First-principles data

- FeCu8 (space group I4/mmm): DFT-r2SCAN (remark: not the ground state) volume of the conventional unit cell (18 atoms) 208.5 Å³
- Cd2Hg3STe4 (space group Cm): DFT-HSE06 volume of the conventional unit cell 664.6 Å³, number of formula units Z 2